{"compound": "CeHf3O8", "space_group": "P1", "method": "r2SCAN shifted to the HSE06 gap", "refractive index extrapolated to infinite wavelength": 2.17, "high-frequency dielectric constant ε∞": 4.72, "refractive index at a wavelength of 589 nm": 2.23, "Δn (long-wavelength limit)": 0.046, "birefringence at 589 nm": 0.051, "Abbe number": 24}